First-principles data

At the DFT (r2SCAN) level, Pd₂CsF₅ (space group Imma) shows a one-dimensional r.m.s. amplitude of vibration of cesium atoms at 0 K of 0.050 Å, a one-dimensional r.m.s. amplitude of vibration of palladium atoms at 0 K of 0.039 Å and a one-dimensional r.m.s. amplitude of vibration of fluorine atoms at 0 K of 0.070 Å.
According to DFT (r2SCAN), ErCuS2 (space group Pnma) has a one-dimensional r.m.s. amplitude of vibration of erbium atoms at 0 K of 0.035 Å, a one-dimensional r.m.s. amplitude of vibration of copper atoms at 0 K of 0.055 Å and a one-dimensional r.m.s. amplitude of vibration of sulfur atoms at 0 K of 0.050 Å.
At the r²SCAN+rVV10 level, molybdenite (molybdenum disulfide) (space group P6₃/mmc) shows a one-dimensional r.m.s. amplitude of vibration of molybdenum atoms at 0 K of 0.031 Å and a one-dimensional r.m.s. amplitude of vibration of sulfur atoms at 0 K of 0.044 Å.
At the DFT (r2SCAN) level, RuMg₃O₆ (space group R-3) shows a one-dimensional r.m.s. amplitude of vibration of magnesium atoms at 0 K of 0.053 Å, a one-dimensional r.m.s. amplitude of vibration of ruthenium atoms at 0 K of 0.031 Å and a one-dimensional r.m.s. amplitude of vibration of oxygen atoms at 0 K of 0.056 Å.
According to r²SCAN+rVV10, rock-salt lanthanum phosphide has a one-dimensional r.m.s. amplitude of vibration of lanthanum atoms at 0 K of 0.035 Å and a one-dimensional r.m.s. amplitude of vibration of phosphorus atoms at 0 K of 0.052 Å.
According to DFT (r2SCAN), TiCa₂O₄ (space group Pnma) has a one-dimensional r.m.s. amplitude of vibration of calcium atoms at 0 K of 0.048 Å, a one-dimensional r.m.s. amplitude of vibration of titanium atoms at 0 K of 0.040 Å and a one-dimensional r.m.s. amplitude of vibration of oxygen atoms at 0 K of 0.058 Å.
According to DFT (r2SCAN), Ba₉Ge₄O (space group I4/m) has a one-dimensional r.m.s. amplitude of vibration of barium atoms at 0 K of 0.047 Å, a one-dimensional r.m.s. amplitude of vibration of germanium atoms at 0 K of 0.051 Å and a one-dimensional r.m.s. amplitude of vibration of oxygen atoms at 0 K of 0.071 Å.
According to DFT (r2SCAN), half-Heusler ZrIrAs (space group F-43m) has a one-dimensional r.m.s. amplitude of vibration of zirconium atoms at 0 K of 0.032 Å, a one-dimensional r.m.s. amplitude of vibration of iridium atoms at 0 K of 0.029 Å and a one-dimensional r.m.s. amplitude of vibration of arsenic atoms at 0 K of 0.037 Å.
According to DFT (r2SCAN), copper selenophosphate (space group I-42m) has a one-dimensional r.m.s. amplitude of vibration of copper atoms at 0 K of 0.053 Å, a one-dimensional r.m.s. amplitude of vibration of phosphorus atoms at 0 K of 0.048 Å and a one-dimensional r.m.s. amplitude of vibration of selenium atoms at 0 K of 0.043 Å.
At the r²SCAN+U level, MnAlSiO5 (space group Pnnm) shows a one-dimensional r.m.s. amplitude of vibration of manganese atoms at 0 K of 0.038 Å, a one-dimensional r.m.s. amplitude of vibration of aluminum atoms at 0 K of 0.042 Å, a one-dimensional r.m.s. amplitude of vibration of silicon atoms at 0 K of 0.039 Å and a one-dimensional r.m.s. amplitude of vibration of oxygen atoms at 0 K of 0.053 Å.
At the DFT (r2SCAN) level, ZnCa₂AsP (space group Cmc2₁) shows a one-dimensional r.m.s. amplitude of vibration of calcium atoms at 0 K of 0.052 Å, a one-dimensional r.m.s. amplitude of vibration of zinc atoms at 0 K of 0.048 Å, a one-dimensional r.m.s. amplitude of vibration of arsenic atoms at 0 K of 0.042 Å and a one-dimensional r.m.s. amplitude of vibration of phosphorus atoms at 0 K of 0.052 Å.
At the DFT (r2SCAN) level, Os₂FrO₆ (space group Fd-3m) shows a one-dimensional r.m.s. amplitude of vibration of francium atoms at 0 K of 0.041 Å, a one-dimensional r.m.s. amplitude of vibration of osmium atoms at 0 K of 0.025 Å and a one-dimensional r.m.s. amplitude of vibration of oxygen atoms at 0 K of 0.057 Å.
According to DFT (r2SCAN), Li₃AlB₂O₆ (space group P-1) has a one-dimensional r.m.s. amplitude of vibration of lithium atoms at 0 K of 0.082 Å, a one-dimensional r.m.s. amplitude of vibration of aluminum atoms at 0 K of 0.046 Å, a one-dimensional r.m.s. amplitude of vibration of boron atoms at 0 K of 0.053 Å and a one-dimensional r.m.s. amplitude of vibration of oxygen atoms at 0 K of 0.058 Å.
According to DFT (r2SCAN), gadolinium niobate (space group P2/c) has a one-dimensional r.m.s. amplitude of vibration of gadolinium atoms at 0 K of 0.030 Å, a one-dimensional r.m.s. amplitude of vibration of niobium atoms at 0 K of 0.032 Å and a one-dimensional r.m.s. amplitude of vibration of oxygen atoms at 0 K of 0.055 Å.
At the r²SCAN+U level, Pt₃NiCaO₈ (space group R-3m) shows a one-dimensional r.m.s. amplitude of vibration of calcium atoms at 0 K of 0.050 Å, a one-dimensional r.m.s. amplitude of vibration of nickel atoms at 0 K of 0.040 Å, a one-dimensional r.m.s. amplitude of vibration of platinum atoms at 0 K of 0.026 Å and a one-dimensional r.m.s. amplitude of vibration of oxygen atoms at 0 K of 0.050 Å.
At the DFT (r2SCAN) level, silver metasilicate (space group P2₁2₁2₁) shows a one-dimensional r.m.s. amplitude of vibration of silver atoms at 0 K of 0.046 Å, a one-dimensional r.m.s. amplitude of vibration of silicon atoms at 0 K of 0.044 Å and a one-dimensional r.m.s. amplitude of vibration of oxygen atoms at 0 K of 0.060 Å.